First-principles data

r2SCAN+rVV10 predicts that SrRhPdBi2 [P21/m] has a Vzz at the Sr nucleus of 1.82 ×10²¹ V/m², a (Vxx − Vyy)/Vzz at the Sr site of 0.86, a Sr quadrupolar coupling constant CQ (absolute value) of 13.4 MHz, a highest nuclear quadrupole resonance frequency of strontium of 2.10 MHz, a Vzz at the Rh nucleus of 1.27 ×10²¹ V/m² and a (Vxx − Vyy)/Vzz at the Rh site of 0.37.
DFT (r2SCAN) gives LiTaO₃ [R3m] a Vzz at the Li nucleus of 0.079 ×10²¹ V/m², a (Vxx − Vyy)/Vzz at the Li site of 0.00, a Li quadrupolar coupling constant CQ (absolute value) of 0.076 MHz, a highest nuclear quadrupole resonance frequency of lithium of 0.038 MHz, a Vzz at the Ta nucleus of 6.85 ×10²¹ V/m² and a (Vxx − Vyy)/Vzz at the Ta site of 0.00.
r2SCAN+rVV10 predicts that BaYBSe₄ [P2₁/m] has a Vzz at the Ba nucleus of 6.44 ×10²¹ V/m², a (Vxx − Vyy)/Vzz at the Ba site of 0.09, a Ba quadrupolar coupling constant CQ (absolute value) of 36.7 MHz, a highest nuclear quadrupole resonance frequency of barium of 18.4 MHz, a Vzz at the Y nucleus of -5.60 ×10²¹ V/m² and a (Vxx − Vyy)/Vzz at the Y site of 0.99.
r2SCAN+rVV10 gives C₁₁H₉AgCl₄N₂O₂ [P2₁] a Vzz at the Ag nucleus of -25.4 ×10²¹ V/m² and a (Vxx − Vyy)/Vzz at the Ag site of 0.41.
DFT (r2SCAN) gives LaIrGa [P63/mmc] a Vzz at the La nucleus of -12.6 ×10²¹ V/m², a (Vxx − Vyy)/Vzz at the La site of 0.00, a La quadrupolar coupling constant CQ (absolute value) of 62.7 MHz, a highest nuclear quadrupole resonance frequency of lanthanum of 13.4 MHz, a Vzz at the Ga nucleus of 16.0 ×10²¹ V/m² and a (Vxx − Vyy)/Vzz at the Ga site of 0.00.
r2SCAN+rVV10 predicts that Sr2Y2Bi2P [I4/mmm] has a Vzz at the Sr nucleus of -8.04 ×10²¹ V/m², a (Vxx − Vyy)/Vzz at the Sr site of 0.00, a Sr quadrupolar coupling constant CQ (absolute value) of 59.3 MHz, a highest nuclear quadrupole resonance frequency of strontium of 9.88 MHz, a Vzz at the Y nucleus of -19.1 ×10²¹ V/m² and a (Vxx − Vyy)/Vzz at the Y site of 0.29.
DFT (r2SCAN) predicts that MgZr₅Co₆ [Immm] has a Vzz at the Mg nucleus of -0.19 ×10²¹ V/m², a (Vxx − Vyy)/Vzz at the Mg site of 0.25, a Mg quadrupolar coupling constant CQ (absolute value) of 0.935 MHz and a highest nuclear quadrupole resonance frequency of magnesium of 0.277 MHz.
DFT (r2SCAN) gives MgPd₂Ga₅ [Immm] a Vzz at the Mg nucleus of 2.14 ×10²¹ V/m², a (Vxx − Vyy)/Vzz at the Mg site of 0.60, a Mg quadrupolar coupling constant CQ (absolute value) of 10.3 MHz, a highest nuclear quadrupole resonance frequency of magnesium of 2.92 MHz, a Vzz at the Pd nucleus of 5.25 ×10²¹ V/m² and a (Vxx − Vyy)/Vzz at the Pd site of 0.82.
DFT (r2SCAN) gives Y₃PdAg₂In₃ [P-62m] a Vzz at the Y nucleus of -1.87 ×10²¹ V/m², a (Vxx − Vyy)/Vzz at the Y site of 0.21, a Vzz at the Pd nucleus of 4.56 ×10²¹ V/m², a (Vxx − Vyy)/Vzz at the Pd site of 0.00, a Pd quadrupolar coupling constant CQ (absolute value) of 72.8 MHz and a highest nuclear quadrupole resonance frequency of palladium of 21.8 MHz.
DFT (r2SCAN) predicts that VNi2Pd6 [C2/m] has a Vzz at the V nucleus of 1.74 ×10²¹ V/m², a (Vxx − Vyy)/Vzz at the V site of 0.22, a V quadrupolar coupling constant CQ (absolute value) of 2.19 MHz, a highest nuclear quadrupole resonance frequency of vanadium of 0.466 MHz, a Vzz at the Ni nucleus of 3.02 ×10²¹ V/m² and a (Vxx − Vyy)/Vzz at the Ni site of 0.25.
DFT (r2SCAN) gives Na3AcO3 [Pm-3m] a Vzz at the Na nucleus of 3.16 ×10²¹ V/m², a (Vxx − Vyy)/Vzz at the Na site of 0.00, a Na quadrupolar coupling constant CQ (absolute value) of 7.95 MHz, a highest nuclear quadrupole resonance frequency of sodium of 3.97 MHz, a Vzz at the Ac nucleus of 0.00 ×10²¹ V/m² and a Vzz at the O nucleus of -6.07 ×10²¹ V/m².
DFT (r2SCAN) predicts that Cs₂RbIrO₆ [Fm-3m] has a Vzz at the Cs nucleus of 0.00 ×10²¹ V/m², a Vzz at the Rb nucleus of 0.00 ×10²¹ V/m², a Vzz at the Ir nucleus of 0.00 ×10²¹ V/m², a Vzz at the O nucleus of 3.13 ×10²¹ V/m², a (Vxx − Vyy)/Vzz at the O site of 0.00 and an O quadrupolar coupling constant CQ (absolute value) of 1.94 MHz.